First-principles data

We ran BEEF-vdW on Cu3In2Sn (space group Amm2) and found that its average DOS within approximately ±0.2 eV of the Fermi level is 0.360 states/eV per atom.
When SrAcGaTiO6 (space group F-43m) is calculated with r2SCAN meta-GGA, the theoretical minimum vertical gap between the valence and conduction bands is 3.59 eV and the bandgap calculated with spin–orbit coupling (SOC) is 3.54 eV.
When La8AuGe5 (space group I-4) is calculated with r2SCAN meta-GGA, the B_0 is 52 GPa.
When C2/m TaSb2(20-1) on Fm-3m CsH(100) is calculated with r2SCAN+rVV10, the shortest nearest-neighbor distance across the interface is 1.75 Å and the dipole potential step across the interface is 1.85 eV.
When TlSr3RhO6 (space group R-3c) is calculated with r2SCAN shifted to the HSE06 gap, the n_o(589 nm) is 2.23 and the index of refraction along c at a wavelength of 589 nm is 2.78.
When LaMnAgGe2 (space group I-4m2) is calculated with r2SCAN meta-GGA, the real relative permittivity (n² − k²) at 633 nm is 6.3 and the imaginary part of the dielectric function at 633 nm is 17.
When La4PtAgAu2 (space group R-3m) is calculated with r2SCAN meta-GGA, the reflectance (λ = 450 nm) is 40 %, the reflectance (λ = 550 nm) is 58 %, the reflectance (λ = 633 nm) is 57 % and the reflectance (λ = 650 nm) is 57 %.
We ran PET-MAD-S 1.6 (machine-learned potential) on Pb3CdSe2Te2 (space group R-3m) (+0.75% biaxial strain in the (11-20) plane) and found that its elastic strain energy is 0.616 meV per atom and its half-trace of the in-plane stress tensor (compression negative) is 0.421 GPa.
When MgCdZn2Se4 (space group I-42m) is calculated with AFQMC on cohesion (against r2SCAN), the AFQMC correction to E_coh is 0.02 eV/atom.
We ran r2SCAN meta-GGA on the (102) surface of CeHf3O8 (space group P-1) (ending in CeHfO6 over 2 Hf, from the bulk band edges) and found that its valence band maximum below the vacuum level is 6.2 eV.
When stibnite-type BiSbSe3 is calculated with HSE06 hybrid DFT, the theoretical minimum vertical gap between the valence and conduction bands is 1.41 eV.
When Zr6Cu16Al7 (space group Fm-3m) is calculated with r2SCAN meta-GGA, the plasma frequency ω_p is 2.07 eV, the Fermi velocity v_F (rms) is 2.43 ×10⁵ m/s and the product of electrical resistivity ρ and carrier mean free path λ is 30.6 ×10⁻¹⁶ Ω m².
When RhPtSi (space group F-43m) is calculated with r2SCAN meta-GGA, the Fermi-level DOS projected onto Rh 4d orbitals (per eV per Rh atom) is 0.42, the Fermi-level DOS projected onto Pt 5d orbitals (per eV per Pt atom) is 0.20 and the Fermi-level DOS projected onto Si 3p orbitals (per eV per Si atom) is 0.17.
We ran r2SCAN meta-GGA on CaFe2O4-type BaHo2O4 and found that its ε_s is 18.
When the Nb(110)/Li2CN2(101) interface is calculated with r2SCAN+rVV10 with HSE06 band edges (remark: this method failed a lab check: a barrier's change between two metals on one substrate), the Schottky barrier height for electrons is 1.91 eV and the Schottky barrier height for holes is 3.01 eV.
We ran r2SCAN+rVV10 on Nb(110) grown on Bi2O2Se(101) and found that its shortest nearest-neighbor distance across the interface is 2.05 Å.
We ran r2SCAN+SOC on Zr5Sb3P (space group P63/mcm) and found that its average DOS within approximately ±0.4 eV of the Fermi level is 0.539 states/eV per atom.
We ran r2SCAN+SOC on Sr2MgBiSb (space group Cmc21) (remark: The undoped crystal's own electrons and holes change the coefficient by 10 μV/K or more up to 10¹⁸ per cm³ at 900 K, and the second set's often at heavier doping and lower temperature too. Those values hang on the gap, and on giving electrons and holes the same relaxation time. r2SCAN usually makes a gap too narrow. HSE06 gives these bands a gap of 0.88 eV) and found that its undoped Seebeck coefficient at 600 K is -208 μV/K and its undoped Seebeck coefficient at 900 K is -156 μV/K.
We ran r2SCAN meta-GGA on the 119Sn Mössbauer spectrum of U3Pt3Sn4 (space group I-43d) and found that its Sn isomer shift δ (vs. CaSnO3 or SnO2) is 1.89 mm/s.
We ran r2SCAN+U on Na2CuVF7 (space group Pnma) and found that its effective density of states at the valence band edge at 300 K is 1.8e+20 per cm³, its VB1–VB2 splitting in the spin channel of the VBM is 0.00 eV and its energy offset to the valence-band maximum of the other spin channel is 1.17 eV.
We ran r2SCANh on Hg2CdTe2Se (space group P3m1) and found that its magnetic moment is 0.0 Bohr magnetons per atom.
We ran r2SCAN and HSE06 on Sr3CaCu2O6 (space group Cm) (remark: signs depend on the cell's orientation) and found that its piezoelectric charge coefficient d31 is -0.1 pC/N, its piezoelectric charge coefficient d32 is -0.1 pC/N, its piezoelectric charge coefficient d33 is 0.0 pC/N and its piezoelectric charge coefficient d35 is -0.4 pC/N.
When TaMnPt6 (space group P4/mmm) is calculated with r2SCAN meta-GGA, the second-order elastic constant C11 is 350 GPa, the second-order elastic constant C12 is 197 GPa, the second-order elastic constant C13 is 202 GPa, the second-order elastic constant C33 is 340 GPa, the second-order elastic constant C44 is 130 GPa and the second-order elastic constant C66 is 124 GPa.
We ran r2SCAN meta-GGA on Sr3Al2O6 (space group I4/mmm) and found that its cell volume per atom is 13 Å^3/atom.